GaBAsSb (R3m) was studied in DFT-LDA, where its volume of the unit cell (hexagonal axes) equals 232.1 Å³ and its number of formula units Z equals 3.
Within r2SCAN meta-GGA, HfTaC₂ (R-3m) is found to have a volume of the unit cell (hexagonal axes) of 282.0 Å³ and a number of formula units Z of 6.
Ti4C2SnPb (P2/m) was studied in HSE12s, where its unit cell volume equals 120.8 Å³, its number of atoms in the cell equals 8 and its volume per atom equals 15.11 Å³.
CdZnSi2Sb3P (P1) was studied in SevenNet-l3i5 (machine-learned potential), where its unit cell volume equals 214.8 Å³ and its number of atoms in the cell equals 8.
Within r2SCAN+rVV10, TlSbCl₆ (C2/c) is found to have a conventional cell volume (32 atoms) of 849.0 Å³.
CdZnTe₂ (Pmn2₁) was studied in DFT (PBE), where its conventional cell volume equals 262.5 Å³ and its number of formula units Z equals 2.
CaRuF6 (R-3) was studied in r2SCAN meta-GGA, where its conventional cell volume (hexagonal axes, 24 atoms) equals 359.3 Å³.
Ca2Rh3AuSn4 (P-4m2) was studied in r2SCAN meta-GGA, where its unit cell volume (10 atoms) equals 220.0 Å³.